Computed values

* InCrF6 (space group C2/m, No. 12): r2SCAN+U+rVV10 intralayer hole effective mass 7.2 m_0, hole DOS mass mdh 13 m_0, effective density of states for holes at room temperature 1.2e+21 cm^-3, spacing between the uppermost valence band and the next one of like spin 0.00 eV, E_VBM − E_VBM(opposite spin) 2.05 eV
* In2CrF5 (space group P-1): r2SCAN+U intralayer hole effective mass 0.54 m_0, hole DOS mass mdh 0.51 m_0, effective density of states for holes at room temperature 9.1e+18 cm^-3, spacing between the uppermost valence band and the next one of like spin 1.68 eV, E_VBM − E_VBM(opposite spin) 0.19 eV